r2SCAN gives LiSn2As2 (No. 166) a width of the clear window above the lowest plasmon of 0.06 eV, a width of the hyperbolic range of photon energy of 0.00 eV, a chroma C* of 3, a lightness L* of 71, a redness a* of -1 and a yellowness b* of -3. PBE gives Ta4ReRu3 (No. 229) a shear modulus of 47.5 GPa and a Young's modulus of 134 GPa. r2SCAN predicts that Ba3BeO3Te (No. 194) has a density of 4.83 g/cm³, an energy above competing phases of 18 meV/atom and a cohesive energy of 5.26 eV/atom. PBE gives Pd3Zn/Rh(111) (ε = −2%, T = 285 °C) a lowest exchange energy with the second layer of 0.46 eV, a CO adsorption energy of -1.51 eV, a M-CO stretch of atop CO of 435 cm⁻¹ and a C-O stretch of atop CO of 2057 cm⁻¹.